Simulation summary

Cu2BiInSe4 [I-42m, No. 121]; hybrid DFT (HSE06); volume 26.6 Å³ per atom
La4PtS7 [C2/m, No. 12]; DFT (r2SCAN); plasma frequency 2.13 eV; rms Fermi velocity 4.56 ×10⁵ m/s; resistivity times mean free path 63.4 ×10⁻¹⁶ Ω m²; lowest plasma frequency 0.14 eV; highest plasma frequency 3.69 eV; resistivity times mean free path along best axis 21.5 ×10⁻¹⁶ Ω m²
Ca4Bi6O13 [Amm2]; DFT (r2SCAN); energy above hull 4 meV/atom; cohesive energy 4.55 eV/atom; density 7.19 g/cm³; formation energy with spin-orbit coupling -1.885 eV/atom
BaCaZnSb2 [Cmc21, No. 36]; r2SCAN+rVV10 and r2SCAN; mean longitudinal polar phonon 19 meV
Ba3SrO4 [Pm-3m, No. 221], CB electrons; HSE06+SOC; highest power factor over relaxation time (300 K) 11 ×10¹⁰ W/(m K² s); highest power factor over relaxation time (600 K) 30 ×10¹⁰ W/(m K² s); highest power factor over relaxation time (900 K) 55 ×10¹⁰ W/(m K² s)
Ba4YRu3O12 [Cm, No. 8]; DFT (r2SCAN); electron density of states mass 7.5 m_e; effective density of conduction states at 300 K 5.1e+20 per cm³; distance to the next conduction band of its spin 0.04 eV; hole mass 22 m_e; hole density of states mass 9.1 m_e; effective density of valence states at 300 K 6.9e+20 per cm³
Pd3SbO8 [R-3m]; hybrid DFT (HSE06); computed band gap 0.00 eV
manganese(III) arsenate [Pnma, No. 62]; hybrid DFT (HSE06); computed least direct gap 2.97 eV